Simulation summary

When tetragonal Hg2Cd3Se5 (I-4m2, No. 119) is calculated with r2SCAN+rVV10, the heat of formation is -0.53 eV per atom.
When monoclinic MoF5 (C2/m, No. 12) is calculated with r2SCAN+U+rVV10, the average vibrational frequency of the molybdenum atoms is 272 cm^-1 and the average vibrational frequency of the fluorine atoms is 317 cm^-1.
When antisite N on the O sublattice (NO) in orthorhombic Ge2ON2 (Cmc2_1, No. 36) is calculated with DFT-HSE06, the (0/-1) CTL above the VBM is 2.23 eV and the (0/-1) CTL below the CBM is 2.20 eV.
We ran r2SCAN+U on rhombohedral BaNi(SeO4)2 (R-3, No. 148) and found that its B/G is 1.65, its longitudinal wave speed cL is 4.52 km/s, its shear wave velocity is 2.62 km/s, its Debye-averaged speed of sound is 2.91 km/s, its Debye temperature is 362 K and its amorphous limit of the lattice thermal conductivity is 0.95 W/(m·K).
We ran HISS on the (100) surface plane of orthorhombic Y3GeTe2 (Immm, No. 71) (8.4 Å thick film) and found that its density of states within about 0.2 eV of the Fermi energy is 0.455 states/eV per atom.
We ran DFT-r2SCAN on the (100) surface plane of MgCu2 Laves phase (terminated by half a layer of Cu, with Mg beneath) and found that its electron work function is 3.98 eV.
When orthorhombic PuSb2 (Cmce, No. 64) is calculated with r2SCAN+rVV10, the Sb–Sb nearest-neighbor distance is 2.87 Å and the nearest-neighbour bond length d(Pu–Sb) is 3.13 Å.
We ran optB86b-vdW on K2NiF4-type Ca2SiO4 (I4/mmm, No. 139) (+2% (100) biaxial strain) (remark: without LO-TO splitting) and found that its maximum zone-center phonon frequency (no LO-TO splitting) is 779 cm^-1.
We ran DFT-r2SCAN on tetragonal Ti10AlSb5 (I422, No. 97) and found that its plasma frequency is 2.06 eV, its Fermi velocity vF (rms) is 1.84 ×10⁵ m/s, its electrical resistivity times electron MFP is 23.4 ×10⁻¹⁶ Ω m², its lowest Drude plasma frequency is 1.63 eV, its largest principal plasma frequency is 2.73 eV and its resistivity scaling figure of merit ρλ for the best axis is 14.9 ×10⁻¹⁶ Ω m².
We ran r2SCAN with HSE06 band edges on F-site S (SF) in krieselite (Al2GeO4F2) (remark: further charges may be stable) and found that its N_unpaired (q = +3) is 0.00, its N_unpaired (q = +2) is 1, its N_unpaired (q = +1) is 0.00, its N_unpaired (q = 0) is 1 and its N_unpaired (q = -1) is 0.00.
When FrNa2AsTe4 (I-42m) is calculated with DFT-r2SCAN, the orientationally averaged effective hole mass (harmonic average) is 1.335 m₀.
When CdClI (C2/m) is calculated with PBEsol+D3(BJ), the heat of formation is -1.17 eV per atom.
When trigonal RbCr(SO4)2 (P-3, No. 147) (for T = 600 K) is calculated with r2SCAN+U, the lattice thermal conductivity along the c axis within a single 100 nm grain is 0.63 W/(m·K).
When I-4 ZnGa2Se4(001) on Fm-3m SrO(100), fit 2 is calculated with r2SCAN+rVV10 with HSE06 band edges, the Ev(film) - Ev(substrate) is 0.659 eV and the Ec(film) - Ec(substrate) is -1.69 eV.
We ran DFT-r2SCAN on Zn2InGa9 (I41/amd) and found that its Fermi-level density of states is 0.32 per eV per atom.
We ran DFT-HSE06 on tetragonal Ra2CaCu2HgO6 (P4/mmm, No. 123) and found that its largest absolute integrated magnetization in any Cu atomic sphere is 0.65 μB.
When rhombohedral KNaPb2Br6 (R3, No. 146) (uniaxial [1-100] strain of +1.6%) is calculated with DFT-r2SCAN, the minimum optical phonon frequency ω_min at the Γ point (imaginary modes negative) is 39.16 cm^-1, the ε∞ (isotropic average) is 3.798 and the zero-frequency electronic refractive index (directional average) is 1.949.
When hexagonal ZrP (P63/mmc) is calculated with DFT-r2SCAN, the unscreened Drude plasma frequency ħω_p is 3.25 eV, the smallest eigenvalue of the unscreened plasma frequency tensor is 2.49 eV, the lowest plasmon energy is 18.91 eV, the quasi-static Q_LSPR (−ε1/ε2) at 633 nm is 0.14, the solar absorptance at zero transmittance is 45 % and the luminous transmittance of a 10 nm thick film is 29 %.
We ran DFT-HSE06 on rhombohedral HgAl4Sb4S (R3m, No. 160) (remark: without LO-TO splitting) and found that its maximum zone-center phonon frequency (no LO-TO splitting) is 448 cm^-1.
We ran DFT-HSE06 on S in place of Ge at the interface of NiGe(010) on Ge(001) (1.55×10¹⁴ per cm²) (remark: the reference site may not be converged; an idealized interface; the same calculation in r2SCAN failed its lab check) and found that its interface segregation energy E_seg with respect to bulk Ge is -1.97 eV, its impurity segregation energy (interface minus bulk NiGe) is -0.88 eV and its impurity energy in bulk NiGe relative to bulk germanium is -1.08 eV.
We ran optB88-vdW on BaIr2Sn2 (Cmme) and found that its density of states within about 0.4 eV of the Fermi energy is 0.606 states/eV per atom.
When B3AsO6 (C2) is calculated with DFT-r2SCAN, the ΔE_hull is 8 meV per atom, the cohesive energy is 6.06 eV per atom and the density is 3.14 g cm⁻³.
When monoclinic CdBe2Te3 (Cc, No. 9) is calculated with r2SCAN+rVV10, the heat of formation is -0.45 eV per atom.
We ran DFT-r2SCAN on MgNi2In4 (R-3m) and found that its imaginary part of the interband dielectric function at 3 eV is 12 and its imaginary part of the interband dielectric function at 5 eV is 4.9.
When triclinic C16H15ClN2OS (P-1, No. 2) is calculated with r2SCAN+rVV10, the ΔE_hull is 199 meV per atom, the cohesive energy is 4.98 eV per atom and the density is 1.44 g cm⁻³.
We ran RPBE on the (111) surface plane of cubic CoGe2 (Fm-3m, No. 225) (slab: large) and found that its H adsorption energy (RPBE) is -0.09 eV, its S adsorption energy (RPBE) is -0.43 eV and its RPBE adsorption energy difference E_ads(H) − E_ads(S) is 0.34 eV.
We ran DFT-r2SCAN on tetragonal Ti4Co4Ge7 (I4/mmm, No. 139) and found that its Ti 3d PDOS at EF (states/eV/Ti atom) is 0.99, its Co 3d PDOS at EF (states/eV/Co atom) is 0.78, its Ge 4s PDOS at EF (states/eV/Ge atom) is 0.016 and its Ge 4p PDOS at EF (states/eV/Ge atom) is 0.14.
When CuIrAsO6 (P-31c) is calculated with DFT-HSE06, the calculated minimum direct band gap is 0.72 eV.
When tetragonal Rb4SiTe4 (P4_2/nmc, No. 137) is calculated with r2SCAN+rVV10, the average vibrational frequency of the rubidium atoms is 68 cm^-1, the average vibrational frequency of the silicon atoms is 314 cm^-1 and the average vibrational frequency of the tellurium atoms is 81 cm^-1.
We ran DFT-r2SCAN on hexagonal Hf3Rh2CoAl3 (P-62m, No. 189) and found that its heat of formation is -0.78 eV per atom.
We ran DFT-r2SCAN on orthorhombic ZnO (Pnma, No. 62) and found that its electron effective mass for density of states calculations is 0.21 m₀, its electron effective density of states (Nc) at room temperature is 2.4e+18 per cm³, its energy of the next conduction band above the lowest one is 1.98 eV, its effective mass of a hole (m*h) is 1.4 m₀, its mdh* is 2.1 m₀ and its valence band effective density of states Nv at room temperature is 7.4e+19 per cm³. Experiment gives ZnO (wurtzite, P63mc) a hole mass of 0.59 m_e (single value).
When GaNb4Te6Se2 (Imm2) is calculated with r2SCAN+rVV10, the ΔE_hull is 0.0 meV per atom, the cohesive energy is 4.56 eV per atom, the density is 6.70 g cm⁻³ and the formation energy E_f calculated with spin–orbit coupling (SOC) is -0.667 eV per atom.